Computed values

Within DFT-r2SCAN, magnesium platinum silicide (MgPt7Si2) (I4/mmm) is found to have a mean atoms-in-molecules (AIM) basin volume for Mg of 5.1 Å^3, a mean atoms-in-molecules (AIM) basin volume for Pt of 19.2 Å^3 and a mean atoms-in-molecules (AIM) basin volume for Si of 7.2 Å^3.
A (112)-oriented surface of intermetallic RhCuAl2 (Cmme) was studied in r2SCAN+rVV10, where its γ_surf equals 2.2 J m-2.